DFT results

Within DFT-r2SCAN, ZnCr5Se8 (110) [F-43m, no. 216] is found to have a surface energy per unit area of 0.74 J/m^2.
Within DFT-r2SCAN, Fe7Ni3 (40-1) [C2/m, no. 12] is found to have a surface energy per unit area of 2.35 J/m^2.